First-principles data

compound	space group	method	electron effective mass [m₀]
In6SnTe10	C2	r²SCAN+rVV10	0.49